Computed values

Compound & Symmetry & Case & Theory & Remark & Result \\
\hline
Sr2TaN3 & C2/c & native N interstitial & HSE06 & further charges may be stable & transition level above valence band (-1/-3) 3.20 eV; transition level below conduction band (-1/-3) 0.31 eV \\
Nd3Ni6Si2 & Im-3m & - & r²SCAN & - & electrons per atom (filled shells, Nd 5d) 2.5; band centre from the Fermi level (filled shells, Nd 5d) -2.52 eV; electrons per atom (filled shells, Ni 3d) 8.9; band centre from the Fermi level (filled shells, Ni 3d) -2.05 eV; electrons per atom (filled shells, Si 3p) 3.1; band centre from the Fermi level (filled shells, Si 3p) -3.47 eV \\
TlBaIO6 & P-31c & - & r²SCAN & - & volume 16.8 Å³ per atom \\
NiMnCr2O6 & R3 & - & r2SCAN+U & - & vibrational free energy (50 K) 77 meV/atom; vibrational free energy (100 K) 77 meV/atom; vibrational free energy (200 K) 72 meV/atom; vibrational free energy (298 K) 61 meV/atom; vibrational free energy (600 K) -7 meV/atom; vibrational free energy (1000 K) -152 meV/atom \\
InUBr6 & C2/m & - & r2SCAN+rVV10 shifted to the HSE06 gap & - & refractive index at long wavelengths 2.34; electronic permittivity 5.45; refractive index at 589 nm 1.59; birefringence at long wavelengths 0.533; birefringence at 589 nm 1.250; onset of direct absorption at 1 per μm 1.51 eV \\
Ca2Pd6As2P3 & I4/mmm & - & r²SCAN & - & volume 17.1 Å³ per atom \\
Na3OsH7 & P4_2/mnm & - & HSE06 & - & calculated band gap 3.92 eV \\
Zr6CoAs2 & P-62m & - & r²SCAN & - & resistivity rise at 300 K 0.36 % per K; resistivity at 77 K 10 μΩ cm; resistivity of 8nm wire along best of three axes at 300 K 36 μΩ cm; current weighted mean free path at 300 K 2.9 nm; Drude lifetime at 300 K 7.5 fs; electronic thermal conductivity by Wiedemann Franz at 300 K 12 W/(m K) \\
FeIr3 & Pmmm & - & r2SCAN+SOC & - & magnetic anisotropy constant 3.03 MJ/m³; magnetic anisotropy energy 1.0 meV per magnetic atom \\
Li2WSiN4 & I-4 & - & HSE06 & - & calculated least direct gap 3.89 eV; calculated band gap with spin-orbit coupling 3.70 eV; calculated least direct gap with spin-orbit coupling 3.86 eV \\
MgCdSi2As4 & I-4 & Cd vacancy, in the growth that favours it most & r2SCAN with HSE06 band edges & - & formation energy with Fermi level in mid gap 1.30 eV \\
TlNiBr3 & Pnma & - & r2SCAN+U+rVV10 & - & mean Bader basin volume (Tl) 28.8 Å³; mean Bader basin volume (Ni) 11.3 Å³; mean Bader basin volume (Br) 30.5 Å³ \\